{"compound": "Br3 Ca1 Li1", "space_group": "R3c", "method": "r2SCAN", "unit cell volume (hexagonal axes, Z = 6) [Å³]": 840.4}